At the SevenNet-l3i5 (machine-learned potential) level, Ti3NbCN3 (P4mm, No. 99) shows a unit-cell volume (8 atoms) of 81.13 Å³ and a volume per atom of 10.14 Å³.
According to PBEsol, WIrGe (F-43m) has a unit cell volume (Z = 4) of 204.8 Å³.
At the rev-vdW-DF2 level, TiReSe4 (P-6m2) shows a volume of the conventional unit cell (6 atoms) of 126.5 Å³.
According to HSE06+D3(BJ), CaTl2O2 (R-3m) has a unit cell volume (hexagonal axes, 15 atoms) of 273.8 Å³.
At the PBEsol level, GeSi14C (P3m1) shows a conventional cell volume (16 atoms) of 303.2 Å³.
According to r²SCAN, La5Ni2As (P4/mmm, No. 123) has a unit cell volume of 234.4 Å³ and a number of atoms in the cell of 8.
At the optB88-vdW level, Au2InSb (P4/mmm, No. 123) shows a volume of the unit cell of 96.15 Å³ and a number of formula units Z of 1.
At the r²SCAN level, LiVO3 (P21, No. 4) shows a conventional cell volume (Z = 4) of 277.6 Å³.
According to PBEsol, InAlAsP (Pmm2, No. 25) has a unit-cell volume of 95.96 Å³ and a number of formula units Z of 1.
According to HSE06, ErVO3 (Pnma) has a unit-cell volume (20 atoms) of 220.0 Å³ and a volume per atom of 11.00 Å³.
According to r²SCAN, AlB2-type ScB2 has a unit cell volume (Z = 1) of 30.30 Å³.
According to r2SCAN-L, PbPt4Te3 (Pm, No. 6) has a unit cell volume (8 atoms) of 194.6 Å³.
At the r2SCAN+rVV10 level, TlAuS2 (Cmcm, No. 63) shows a unit cell volume (Z = 4) of 450.1 Å³.
According to r2SCAN+rVV10, CuPdTe3 (P-3m1, No. 164) has a unit-cell volume (Z = 14) of 1697 Å³.
At the r2SCAN+rVV10 level, VAg2As2 (C2/m, No. 12) shows a unit cell volume (60 atoms) of 998.4 Å³.
According to HISS, HfPdMn (I4mm, No. 107) has a cell volume V of 106.1 Å³, a number of formula units Z of 2 and a volume per atom of 17.69 Å³.